CoNbPt₂ in I4/mmm, tetragonal, double counting: fixed, kelvin: 600 by PBEsol+DMFT at 600 K with a fixed double counting, paramagnetic => paramagnetic DMFT band gap 0.0 eV, effective mass enhancement from dynamical mean-field theory 2.0, electronic specific heat coefficient γ per formula unit from dynamical mean-field theory 20.6 mJ/(mol K²), maximum persistent local magnetic moment along one axis in the paramagnetic state (DMFT) 0.8 Bohr magnetons, largest single-axis instantaneous local moment from dynamical mean-field theory 1.71 Bohr magnetons